Within DFT (r2SCAN), SmBiO2S (P3m1) is found to have an electron band mass of 0.59 m_0.
SnGe3SSe3 (Pm) (-1.5% uniaxial strain along [001]) was studied in rev-vdW-DF2, where its electron band mass equals 0.41 m_0.
HfTi2SiO8 (Pmmm) (at 7.5 GPa) was studied in DFT (PBE), where its electron band mass equals 0.92 m_0.
LuSc3Ga2Al2O12 (R3) was studied in DFT (r2SCAN) (remark: doubtful), where its electron band mass equals 0.82 m_0.
Within AM05, CuAu-I Ga0.5Al0.5As (+1.6% uniaxial strain along [001]) (remark: doubtful) is found to have an electron band mass of 0.07 m_0.
Within DFT (PBEsol), Sr3SnTe4 (Pm-3m) is found to have an electron band mass of 0.11 m_0.
Within DFT (PBE), CdZnSSe (R3m) is found to have an electron band mass of 0.11 m_0.
chalcopyrite LiInS2 was studied in DFT (LDA), where its electron band mass equals 0.28 m_0.